crystal	space group	method	result
Mn2O(PO4)2	Pnma	r2SCAN+U	m*_DOS (electrons) 3.0 mₑ; electron effective density of states (Nc) at 300 K 1.3e+20 cm^-3; ΔE to next CB (same spin) 0.00 eV; effective mass (holes) 10 mₑ; hole density-of-states effective mass 5.1 mₑ; valence band effective density of states N_v at 300 K 2.9e+20 cm^-3
OsFr2O2F4	C2/m, #12	DFT-r2SCAN	m*_DOS (electrons) 9.8 mₑ; electron effective density of states (Nc) at 300 K 7.7e+20 cm^-3; energy separation between the two lowest conduction bands 0.06 eV; effective mass (holes) 38 mₑ; hole density-of-states effective mass 31 mₑ; valence band effective density of states N_v at 300 K 4.3e+21 cm^-3
Na8P8O24·6H2O	P-1, #2	DFT-r2SCAN	m*_DOS (electrons) 0.60 mₑ; electron effective density of states (Nc) at 300 K 1.2e+19 cm^-3; energy separation between the two lowest conduction bands 1.20 eV; effective mass (holes) 16 mₑ; hole density-of-states effective mass 9.3 mₑ; valence band effective density of states N_v at 300 K 7.1e+20 cm^-3
C7H3N2O6Rb	C2/c	r2SCAN+rVV10	m*_DOS (electrons) 3.4 mₑ; electron effective density of states (Nc) at 300 K 1.6e+20 cm^-3; energy separation between the two lowest conduction bands 0.21 eV; effective mass (holes) 42 mₑ; hole density-of-states effective mass 23 mₑ; valence band effective density of states N_v at 300 K 2.7e+21 cm^-3
strontium calcium telluride (SrCaTe2)	P63/mmc, #194	r2SCAN+rVV10	m*_DOS (electrons) 1.0 mₑ; electron effective density of states (Nc) at 300 K 2.7e+19 cm^-3; energy separation between the two lowest conduction bands 0.60 eV; effective mass (holes) 0.45 mₑ; hole density-of-states effective mass 1.1 mₑ; valence band effective density of states N_v at 300 K 2.8e+19 cm^-3
Tl2HCl3	P-1, #2	r2SCAN+rVV10	m*_DOS (electrons) 1.1 mₑ; electron effective density of states (Nc) at 300 K 2.9e+19 cm^-3; energy separation between the two lowest conduction bands 0.02 eV; effective mass (holes) 1.4 mₑ; hole density-of-states effective mass 3.4 mₑ; valence band effective density of states N_v at 300 K 1.5e+20 cm^-3
RbLi2N3H6	Cmcm, #63	r2SCAN+rVV10	m*_DOS (electrons) 0.49 mₑ; electron effective density of states (Nc) at 300 K 8.5e+18 cm^-3; energy separation between the two lowest conduction bands 1.54 eV; effective mass (holes) 2.0 mₑ; hole density-of-states effective mass 4.0 mₑ; valence band effective density of states N_v at 300 K 2e+20 cm^-3
sodium protactinium tungsten oxide (NaPa2WO8)	Cmmm, #65	DFT-r2SCAN	m*_DOS (electrons) 8.6 mₑ; electron effective density of states (Nc) at 300 K 6.3e+20 cm^-3; ΔE to next CB (same spin) 0.17 eV; exchange splitting between the conduction band minima of the two spin channels 0.29 eV; effective mass (holes) 9.5 mₑ; hole density-of-states effective mass 9.3 mₑ
Y2TeO6	P21/c, #14	DFT-r2SCAN	m*_DOS (electrons) 0.84 mₑ; electron effective density of states (Nc) at 300 K 1.9e+19 cm^-3; energy separation between the two lowest conduction bands 0.03 eV; effective mass (holes) 6.4 mₑ; hole density-of-states effective mass 8.6 mₑ; valence band effective density of states N_v at 300 K 6.3e+20 cm^-3
potassium strontium bromide (K6SrBr8)	Fm-3m, #225	r2SCAN+rVV10	m*_DOS (electrons) 0.39 mₑ; electron effective density of states (Nc) at 300 K 6.2e+18 cm^-3; energy separation between the two lowest conduction bands 0.91 eV; effective mass (holes) 4.7 mₑ; hole density-of-states effective mass 7.8 mₑ; valence band effective density of states N_v at 300 K 5.5e+20 cm^-3
RuTe8Cl2	C2/c, #15	r2SCAN+rVV10	m*_DOS (electrons) 1.5 mₑ; electron effective density of states (Nc) at 300 K 4.7e+19 cm^-3; energy separation between the two lowest conduction bands 0.55 eV; effective mass (holes) 0.64 mₑ; hole density-of-states effective mass 1.3 mₑ; valence band effective density of states N_v at 300 K 3.9e+19 cm^-3
CaFe2P2O8	C2/c, #15	r2SCAN+U	m*_DOS (electrons) 3.2 mₑ; electron effective density of states (Nc) at 300 K 1.4e+20 cm^-3; ΔE to next CB (same spin) 0.00 eV; exchange splitting between the conduction band minima of the two spin channels 0.12 eV; hole density-of-states effective mass 19 mₑ; valence band effective density of states N_v at 300 K 2e+21 cm^-3
bismuth manganese indium sulfide (BiMnIn2S6)	P-1, #2	DFT-r2SCAN	m*_DOS (electrons) 2.4 mₑ; electron effective density of states (Nc) at 300 K 9e+19 cm^-3; ΔE to next CB (same spin) 0.00 eV; effective mass (holes) 2.3 mₑ; hole density-of-states effective mass 3.3 mₑ; valence band effective density of states N_v at 300 K 1.5e+20 cm^-3
HgAlF5	Immm	DFT-r2SCAN	m*_DOS (electrons) 0.61 mₑ; electron effective density of states (Nc) at 300 K 1.2e+19 cm^-3; effective mass (holes) 6.0 mₑ; hole density-of-states effective mass 8.8 mₑ; valence band effective density of states N_v at 300 K 6.6e+20 cm^-3; splitting of the top two valence bands 0.41 eV
brannerite-type V2MnO6	C2/m, #12	r2SCAN+U	m*_DOS (electrons) 4.0 mₑ; electron effective density of states (Nc) at 300 K 2e+20 cm^-3; ΔE to next CB (same spin) 0.10 eV; exchange splitting between the conduction band minima of the two spin channels 0.19 eV; effective mass (holes) 1.5 mₑ; hole density-of-states effective mass 1.4 mₑ
strontium bismuth gold oxide (Sr2BiAuO6)	C2/m, #12	DFT-r2SCAN	m*_DOS (electrons) 2.5 mₑ; electron effective density of states (Nc) at 300 K 9.9e+19 cm^-3; energy separation between the two lowest conduction bands 1.03 eV; effective mass (holes) 3.4 mₑ; hole density-of-states effective mass 6.5 mₑ; valence band effective density of states N_v at 300 K 4.1e+20 cm^-3
barium iron oxide (Ba8Fe8O21)	P1, #1	r2SCAN+U	m*_DOS (electrons) 4.3 mₑ; electron effective density of states (Nc) at 300 K 2.3e+20 cm^-3; ΔE to next CB (same spin) 1.16 eV; exchange splitting between the conduction band minima of the two spin channels 0.04 eV; effective mass (holes) 1.6 mₑ; hole density-of-states effective mass 1.3 mₑ
lithium nickel iron oxide (Li3Ni2Fe2O8)	P-1, #2	r2SCAN+U	m*_DOS (electrons) 0.48 mₑ; electron effective density of states (Nc) at 300 K 8.4e+18 cm^-3; ΔE to next CB (same spin) 1.33 eV; exchange splitting between the conduction band minima of the two spin channels 0.21 eV; effective mass (holes) 1.5 mₑ; hole density-of-states effective mass 1.3 mₑ
potassium gadolinium phosphide (K3GdP2)	Ibam, #72	r2SCAN+rVV10	m*_DOS (electrons) 0.38 mₑ; electron effective density of states (Nc) at 300 K 5.9e+18 cm^-3; ΔE to next CB (same spin) 0.29 eV; exchange splitting between the conduction band minima of the two spin channels 0.02 eV; effective mass (holes) 1.2 mₑ; hole density-of-states effective mass 1.4 mₑ
rubidium lithium beryllium chloride (RbLiBe2Cl6)	R-3, #148	r2SCAN+rVV10	m*_DOS (electrons) 0.47 mₑ; electron effective density of states (Nc) at 300 K 8e+18 cm^-3; energy separation between the two lowest conduction bands 0.25 eV; effective mass (holes) 11 mₑ; hole density-of-states effective mass 21 mₑ; valence band effective density of states N_v at 300 K 2.4e+21 cm^-3
RbCeAlS4	P21/m	r2SCAN+rVV10	m*_DOS (electrons) 24 mₑ; electron effective density of states (Nc) at 300 K 3e+21 cm^-3; energy separation between the two lowest conduction bands 0.00 eV; effective mass (holes) 0.67 mₑ; hole density-of-states effective mass 1.4 mₑ; valence band effective density of states N_v at 300 K 4.2e+19 cm^-3
calcium vanadium tungsten oxide (Ca2VWO6)	I4/m, #87	r2SCAN+U	m*_DOS (electrons) 9.1 mₑ; electron effective density of states (Nc) at 300 K 6.9e+20 cm^-3; ΔE to next CB (same spin) 0.07 eV; effective mass (holes) 3.1 mₑ; hole density-of-states effective mass 9.6 mₑ; valence band effective density of states N_v at 300 K 7.4e+20 cm^-3
PrCrO4	I41/amd	r2SCAN+U	m*_DOS (electrons) 10 mₑ; electron effective density of states (Nc) at 300 K 8e+20 cm^-3; ΔE to next CB (same spin) 0.80 eV; effective mass (holes) 5.0 mₑ; hole density-of-states effective mass 4.4 mₑ; valence band effective density of states N_v at 300 K 2.3e+20 cm^-3
Li2CrVO4	C2/m	r2SCAN+U	m*_DOS (electrons) 2.3 mₑ; electron effective density of states (Nc) at 300 K 8.7e+19 cm^-3; ΔE to next CB (same spin) 1.55 eV; exchange splitting between the conduction band minima of the two spin channels 0.94 eV; effective mass (holes) 3.4 mₑ; hole density-of-states effective mass 6.6 mₑ